DFT results

tetragonal Sc4NbGa3 (I4/mmm, no. 139) was studied in DFT-PBEsol, where its conventional cell volume (16 atoms) equals 296.0 Å³.